With r2SCAN meta-GGA, we obtain for Mn2Ni4SiGe (P4/mmm) (remark: doubtful) a conventional cell volume (8 atoms) of 93.74 Å³ and a volume per atom of 11.72 Å³.
Calculations on CsKPdH2 (R3m) with HSE06 hybrid DFT yield a conventional cell volume (hexagonal axes, 15 atoms) of 448.4 Å³.